r2SCAN gives PdCuAu2 (Fm-3m) a calculated band gap in the presence of spin-orbit coupling of 0.00 eV.
HSE06 gives a randomly mixed alloy of AlP1−xAsx (x = 0.754) (F-43m) a calculated band gap in the presence of spin-orbit coupling of 2.02 eV, a calculated minimum direct band gap over the sampled k-points of 3.16 eV and a calculated Eg bowing factor of 0.21 eV.
HSE06 gives SeSnTe (Pnma) a calculated band gap in the presence of spin-orbit coupling of 0.00 eV.
HSE06 gives Se6Ta2Zr (C2/m) a calculated band gap in the presence of spin-orbit coupling of 0.00 eV.
r2SCAN gives Au6Ca5La (Cmmm) a calculated band gap in the presence of spin-orbit coupling of 0.00 eV.
r2SCAN gives IrMo4Zr9 (P63/mmc) a calculated band gap in the presence of spin-orbit coupling of 0.00 eV.
r2SCAN gives AuLa3Pd8 (R3m) a calculated band gap in the presence of spin-orbit coupling of 0.00 eV.
r2SCAN gives NiU6 (I4/mcm) a calculated band gap in the presence of spin-orbit coupling of 0.00 eV. Measurements on NiU6 (I4/mcm) find a band gap of 0 eV (a metal, no gap).
r2SCAN predicts that Ti2CuAu (Pmma) has a calculated band gap in the presence of spin-orbit coupling of 0.00 eV.
r2SCAN predicts that Ta6W3Mo (P21/m) has a calculated band gap in the presence of spin-orbit coupling of 0.00 eV.
HSE06 predicts that As2La3Sb (Immm) has a calculated band gap in the presence of spin-orbit coupling of 0.00 eV.
r2SCAN gives Pt2Au (P-3m1) a calculated band gap in the presence of spin-orbit coupling of 0.00 eV.
r2SCAN+rVV10 predicts that Ga2Sb2Sr (R-3m) has a calculated band gap in the presence of spin-orbit coupling of 0.00 eV.
r2SCAN+rVV10 gives CuMo6Te6 (C2) a calculated band gap in the presence of spin-orbit coupling of 0.00 eV.
HSE06 predicts that a randomly mixed alloy of ZnSnxSi1−xAs2 (x = 0.125) (I-42d) has a calculated band gap in the presence of spin-orbit coupling of 1.66 eV.
r2SCAN+rVV10 predicts that IrSe2TeY4 (P2/m) has a calculated band gap in the presence of spin-orbit coupling of 0.00 eV.
r2SCAN predicts that LaNi3Ir2 (Cmmm) has a calculated band gap in the presence of spin-orbit coupling of 0.00 eV.
r2SCAN gives InPtZr (P-62m) a calculated band gap in the presence of spin-orbit coupling of 0.00 eV.
r2SCAN gives NiPt3Zn4 (I4/mmm) a calculated band gap in the presence of spin-orbit coupling of 0.00 eV.
HSE06 predicts that Sc2SbP (P63/mmc) has a calculated band gap in the presence of spin-orbit coupling of 0.00 eV.
r2SCAN predicts that La2MgIr3Sb4 (P-4m2) has a calculated band gap in the presence of spin-orbit coupling of 0.00 eV.